We ran r²SCAN + spin-orbit coupling on holes in Li5Pt2H9 (space group I4/mcm) (remark: The undoped crystal's own electrons and holes change the coefficient by 10 μV/K or more up to 10¹⁹ per cm³ at 300 K, up to 10²⁰ at 600 K and up to 10²⁰ at 900 K, and the second set's often at heavier doping and lower temperature too. Those values, of which some even have their sign reversed, hang on the gap, and on giving electrons and holes the same relaxation time. r2SCAN usually makes a gap too narrow. HSE06 gives these bands a gap of 0.78 eV) and found that its Seebeck coefficient at 300 K (doping 1e+18 per cm³) is 16 μV/K, its Seebeck coefficient at 300 K (doping 1e+19 per cm³) is 348 μV/K, its Seebeck coefficient at 300 K (doping 1e+20 per cm³) is 176 μV/K and its Seebeck coefficient at 300 K (doping 1e+21 per cm³) is 36 μV/K.
We ran HSE06 + spin-orbit coupling on hole carriers in BiSnBS4 (space group P21) and found that its highest power factor over relaxation time (300 K) is 7.1 ×10¹⁰ W/(m K² s), its highest power factor over relaxation time (600 K) is 14 ×10¹⁰ W/(m K² s) and its highest power factor over relaxation time (900 K) is 21 ×10¹⁰ W/(m K² s).
When the francium lithium fluoride Fr2LiF3 (space group C2/m) is calculated with DFT (r2SCAN), the distance to the next valence band is 0.00 eV.
We ran r²SCAN+U on CrTi5(PO4)6 (space group P1) and found that its effective density of valence states at 300 K is 3e+20 per cm³, its distance to the next valence band of its spin is 0.30 eV and its distance to the valence top of the other spin is 1.96 eV.
We ran DFT (r2SCAN) on Mg2RhGa3 (space group P63/mmc) and found that its interband ε2 (0.5 eV) is 48, its interband ε2 (0.75 eV) is 34, its interband ε2 (1 eV) is 23, its interband ε2 (1.25 eV) is 18, its interband ε2 (1.5 eV) is 20 and its interband ε2 (2 eV) is 28.
When Fm-3m CaS(100) on C2/m PaOBr3(10-1) is calculated with r²SCAN+rVV10 with HSE06 band edges, the valence offset (film less substrate) is 1.87 eV and the conduction offset (film less substrate) is 2.46 eV.
When InNbO4 (space group P2/c) is calculated with DD-RSH-CAM with spin-orbit coupling, the calculated excess of the least direct gap over the band gap by DD-RSH-CAM is 0.18 eV.
We ran DFT (r2SCAN) on YAcO3 (space group Pnma) and found that its electronic permittivity is 4.13, its lowest optical vibration at Γ is 67 cm⁻¹, its highest vibration at Γ, with the longitudinal shift is 611 cm⁻¹ and its mean frequency of the polar vibrations is 113 cm⁻¹.
When the magnesium aluminum sulfide MgAl2S4 (space group Pnma) is calculated with diffusion Monte Carlo on cohesion (with LDA's fixed nodes, against r²SCAN), the correction by diffusion Monte Carlo to the cohesive energy is -0.02 eV per atom.
We ran PBE0 on F on O's site next to F on O's site in HfZrO4 (space group Pc) (an ordered alloy) and found that its binding energy (positive if they attract) (F_O(+1) + F_O(+1) → F_O–F_O(+2)) is -0.16 eV.
When scheelite-type KRuO4 is calculated with DFT (r2SCAN), the shear modulus is 12.1 GPa, the Young's modulus is 31.4 GPa, the Poisson ratio is 0.30, the density is 3.37 g/cm³, the hydrostatic bulk modulus is 25.6 GPa and the universal anisotropy index is 0.94. Experimentally, it has a density of 3.32 g/cm³.
We ran DFT (r2SCAN) on the Mg-Rh-Pt compound MgRhPt3 (space group Cmcm) and found that its interband ε2 (3 eV) is 15 and its interband ε2 (5 eV) is 4.6.
When MnSb2O6 (space group P321) is calculated with r²SCAN+U, the effective density of valence states at 300 K is 3.7e+20 per cm³, the distance to the next valence band of its spin is 0.01 eV and the distance to the valence top of the other spin is 0.17 eV.
When Sc3Rh2Ag (space group P4/mmm) is calculated with DFT (r2SCAN), the density of states within about 0.4 eV of the Fermi level is 0.575 states/eV per atom.
When the Mg-Mo-Rh compound MgMoRh2 (space group P4/mmm) is calculated with DFT (r2SCAN), the reflectance (450 nm) is 60 %, the reflectance (550 nm) is 63 %, the reflectance (633 nm) is 62 % and the reflectance (650 nm) is 62 %.
We ran r²SCAN+rVV10 on the random-alloy phase of MgZnSe (88.9% Mg) (space group F-43m) and found that its volume is 26 Å³ per atom.
We ran DFT (r2SCAN) on Y4IrCu3 (space group Pmm2) and found that its interband ε2 (0.5 eV) is 71, its interband ε2 (0.75 eV) is 52, its interband ε2 (1 eV) is 37, its interband ε2 (1.25 eV) is 29, its interband ε2 (1.5 eV) is 23 and its interband ε2 (2 eV) is 14.
We ran DFT (r2SCAN) on the (110) surface of EuSn3 (space group Pm-3m) (ending in half a plane of Sn over EuSn) and found that its work function is 3.8 eV.
When LaAuTeS (space group R-3m) is calculated with r²SCAN+rVV10, the states at Fermi level with spin-orbit coupling is 0.013 per eV per atom.
When the Cu3GeO4 (110) surface (space group Pmn21) (8.3 Å slab) is calculated with HSE12 (remark: doubtful: it includes the strain energy of another functional's geometry), the surface energy is 0.6 J/m².
When the terbium manganese silicide TbMn2Si2 (space group I4/mmm) is calculated with DFT (r2SCAN) (remark: metallic, and in good metals electrons carry most of the heat), the bulk over shear modulus is 1.14, the longitudinal sound speed is 5.28 km/s, the transverse sound speed is 3.36 km/s, the mean sound speed is 3.69 km/s, the Debye temperature is 431 K and the minimum lattice thermal conductivity is 1.0 W/(m K).
We ran DFT (r2SCAN) on the cobalt sulfide Co2S3 (space group P21/m) and found that its mean Bader basin volume (Co) is 9.1 Å³ and its mean Bader basin volume (S) is 18.9 Å³.
When Ag2Cu (space group P63/mmc) (on the lattice of Pt2Cu) is calculated with TPSS, the density of states within about 0.2 eV of the Fermi level is 0.262 states/eV per atom.
When RhO2 (space group P42/mnm) is calculated with DFT (r2SCAN), the bulk modulus is 256 GPa.